{"compound": "SrAlBi2", "space_group": "P4/mmm", "method": "HSE06", "unit cell volume (Z = 1) [Å³]": 117.3}